1. AgIn3As2Se2 in P-4m2: r2SCAN+rVV10 net magnetic moment 0.00 μB per formula unit
2. CrAu₈ in No. 139: HSE net magnetic moment 4.66 μB per formula unit
3. CaPdSb in No. 62: r2SCAN+rVV10 net magnetic moment 0.00 μB per formula unit
4. C20H16Br2CuN8S2 in P-1: r2SCAN+rVV10 net magnetic moment 1.00 μB per formula unit
5. KCoO₂ in No. 154: r2SCAN+U net magnetic moment 0.00 μB per formula unit
6. half-Heusler MgPtSb: r2SCAN+rVV10 net magnetic moment 0.00 μB per formula unit
7. HgZnCl₄ in No. 112: HSE06+D3 net magnetic moment 0.00 μB per formula unit
8. Y₆Rh₂Ge in No. 71: r²SCAN net magnetic moment 0.00 μB per formula unit
9. KLu₂CuO₄ in No. 164: r²SCAN net magnetic moment 0.00 μB per formula unit
10. VPt3 in Pm-3m: r2SCAN+SOC (remark: doubtful) net magnetic moment 1.36 μB per formula unit
11. CdGe(PO₄)₂ in No. 12: r²SCAN net magnetic moment 0.00 μB per formula unit
12. nickel(III) fluoride (NiF₃) in No. 221: optB88-vdW (remark: another spin order may be lower) net magnetic moment 0.51 μB per formula unit